{"formula": "baddeleyite (ZrO2)", "case": "C_O-H_i complex", "xc": "r²SCAN", "remark": "C_O–H_i(+5) may not be converged", "transition level above valence band (+5/+3) [eV]": 1.43}